Calculations on a stack of two SbAsO3 monolayers with r2SCAN+rVV10 (remark: this method failed a lab check: normal stiffness) yield a normal stiffness of 73.6 GPa/nm.